Compound, Symmetry, Functional, Direct absorption onset at α = 1 μm⁻¹ [eV], Calculated absorption onset relative to the band gap [eV], Direct absorption onset at α = 10 μm⁻¹ [eV], Direct contribution to the absorption coefficient at 589 nm [per μm], Ideal PCE at 0.5 μm absorber thickness (direct transitions only) [%]
gadolinium actinium oxide GdAcO₃, #62, r2SCAN shifted to the HSE06 gap, 5.83, 0.25, 6.17, 0.00, 0.0